Simulation summary

[r2SCAN+D3(BJ)] C4N4O4Ge in P21/c, on the lattice of C4N4O4Si: computed VBM–CBM gap = 5.7 eV
[PBE0] monoclinic Rb2GeBr3Cl2I in Cm, no. 8, Cm chemical order, 60% hetero-pairs: computed VBM–CBM gap = 2.3 eV